DFT results

Q: What does r²SCAN give for tetragonal ordered RuGa0.5Al0.5 in P4/mmm, no. 123?
A: The field gradient Vzz (Ru) is -1.66 ×10²¹ V/m², the field gradient's asymmetry (Ru) is 0.72, the quadrupole coupling size (Ru) is 18.4 MHz, the highest NQR line (Ru) is 5.11 MHz, the field gradient Vzz (Ga) is 1.00 ×10²¹ V/m² and the field gradient's asymmetry (Ga) is 0.00.

Task: estimate the HSE06 + spin-orbit coupling result for electrons in CaB4O6F2 in P-1.
Answer: highest power factor over relaxation time (300 K) 3.5 ×10¹⁰ W/(m K² s), highest power factor over relaxation time (600 K) 9.6 ×10¹⁰ W/(m K² s) and highest power factor over relaxation time (900 K) 18 ×10¹⁰ W/(m K² s)

Task: estimate the r2SCAN and PBEsol+U result for ScIn2CrS6 in R3.
Answer: electronic permittivity 10.4, ionic permittivity 10.3, refractive index 3.23, birefringence 0.028, reflectance below the gap 0.278 and electronic polarisability 37.3 Å³ per formula unit

Task: estimate the r2SCAN+U shifted to the HSE06 gap result for MgCoF5 in C2/c.
Answer: refractive index at long wavelengths 1.52, electronic permittivity 2.32, refractive index at 589 nm 1.55, birefringence at long wavelengths 0.119, birefringence at 589 nm 0.138 and Abbe number 30

Q: What does HSE give for a neutral Y vacancy in Y6In2O in Fm-3m (36-atom cell, from the pure elements) (remark: doubtful: it includes the strain energy of another functional's geometry)?
A: The formation energy is 1.0 eV.

Task: estimate the r²SCAN result for orthorhombic Y2HfS5 in Pnma, no. 62.
Answer: density 5.29 g/cm³, energy above competing phases 12 meV/atom and cohesive energy 5.84 eV/atom

Task: estimate the HSE result for Ba2CeTaO6 in C2/m.
Answer: calculated least direct gap 2.53 eV

Task: estimate the HSE result for cubic boron nitride (applied [110]–[001] shear of +4.5%).
Answer: calculated band gap 5.8 eV
Experiment gives unstrained BN (zincblende, F-43m) a band gap of 6.4 eV (300 K, indirect).

Task: estimate the r2SCAN+rVV10 result for a neutral Cu vacancy in CuAu2NbSe4 in P-42m (Cu-rich).
Answer: formation energy 0.7 eV

Q: What does GGA-PBEsol give for hexagonal Ti6InSn in P-6m2, no. 187?
A: The formation energy is -0.3 eV/atom.

Task: estimate the PET-MAD-S 1.6 (machine-learned potential) result for monoclinic Mg2SnCdSe4 in C2/m, no. 12 (+1.5% (010) biaxial strain).
Answer: volume 23 Å³/atom

Q: What does r2SCAN+SOC give for a neutral native Zr interstitial (Zr_i) in hexagonal Zr4GaGeC2 in P-6m2, no. 187 (32-atom supercell, referenced to the pure elements) (remark: doubtful: it includes the strain energy of another functional's geometry)?
A: The formation energy is 1.0 eV.